Calculated properties

With HSE06 hybrid DFT, we obtain for interstitial O in Ca3WO6 (P21/c) a (2+/+) level relative to the valence band maximum of 1.14 eV, a (2+/+) level's depth below the conduction band minimum of 3.60 eV, a (+/0) level relative to the valence band maximum of 1.30 eV, a (+/0) level's depth below the conduction band minimum of 3.44 eV, a (0/2−) level relative to the valence band maximum of 3.04 eV and a (0/2−) level's depth below the conduction band minimum of 1.70 eV.

Calculations on half-Heusler ZrCoAs with r2SCAN meta-GGA yield a band gap pressure coefficient of 5.1 meV/GPa, a theoretical change in band gap per unit volumetric strain of -0.83 eV, a theoretical change in the smallest direct energy gap per unit volumetric strain of -1.76 eV and a bulk modulus under hydrostatic loading of 163 GPa.

With r2SCAN+U, we obtain for As2 Ca1 Fe1 O7 (P21/c, #14) an EFG tensor eigenvalue Vzz for Ca of 3.37 ×10²¹ V/m², an EFG asymmetry parameter η at the Ca site of 0.51, an absolute value of the nuclear quadrupole coupling constant of calcium of 3.33 MHz, a highest-frequency Ca NQR line of 0.694 MHz, an EFG tensor eigenvalue Vzz for Fe of 15.6 ×10²¹ V/m² and an EFG asymmetry parameter η at the Fe site of 0.53.

Calculations on CB electrons in mixed-valence perovskite CsAuI3 with r2SCAN + spin-orbit coupling (remark: The undoped crystal's own electrons and holes change the coefficient by 10 μV/K or more up to 10¹⁸ per cm³ at 600 K and up to 10¹⁹ at 900 K, and the second set's often at heavier doping and lower temperature too. Those values hang on the gap, and on giving electrons and holes the same relaxation time. r2SCAN usually makes a gap too narrow. HSE06 gives these bands a gap of 0.73 eV) yield a thermopower S with 1e+18 carriers/cm³ at 600 K of -296 μV K⁻¹, a thermopower S with 1e+19 carriers/cm³ at 600 K of -362 μV K⁻¹, a thermopower S with 1e+20 carriers/cm³ at 600 K of -175 μV K⁻¹ and a thermopower S with 1e+21 carriers/cm³ at 600 K of -44 μV K⁻¹.

With HSE06 + spin-orbit coupling, we obtain for holes in Ag2BeGeS4 (I-4) a highest power factor normalised by the relaxation time at 300 K of 39 ×10¹⁰ W/(m K² s), a highest power factor normalised by the relaxation time at 600 K of 58 ×10¹⁰ W/(m K² s) and a highest power factor normalised by the relaxation time at 900 K of 63 ×10¹⁰ W/(m K² s).

Calculations on In1 Ir1 O4 (P21/c, #14) with r2SCAN meta-GGA yield a unit cell dimension a of 5.724 angstrom, a cell length b of 4.712 angstrom, a lattice constant c of 5.557 angstrom, a D_calc of 8.675 g/cm³, an average nearest-neighbour interatomic distance of 1.975 angstrom and a cell angle beta (conventional cell) of 108.6 degrees.

With HSE06 + spin-orbit coupling, we obtain for Cs2PtC2 (P-3m1) a Seebeck coefficient along a at zero doping and T = 900 K of -932 μV K⁻¹ and a thermopower S (undoped, c direction, 900 K) of 132 μV K⁻¹.

With r2SCAN meta-GGA, we obtain for Hf3 Mn1 Pt12 (P4/mmm, #123) a cell volume per atom of 15.8 Å³ per atom.

Calculations on Zn2CdInGa2 (P4mm) with HSE06 hybrid DFT yield a theoretical energy band gap of 0.00 eV.

With r2SCAN meta-GGA, we obtain for Al12 Pt7 Sc2 (P-6, #174) a spectral extent of optical hyperbolicity of 0.00 eV and a mean ε2 over 800–2500 nm (interband only, no Drude term) of 53.

Calculations on B5 Bi3 O12 (Pnma, #62) with r2SCAN meta-GGA yield a r2SCAN band gap before spin-orbit correction of 3.91 eV.

Calculations on BiCuF6 (Fm-3m) with r2SCAN+U yield an E above hull of 53 meV/atom, a D_calc of 4.62 g/cm³ and a formation enthalpy with spin-orbit coupling of -1.977 eV atom⁻¹.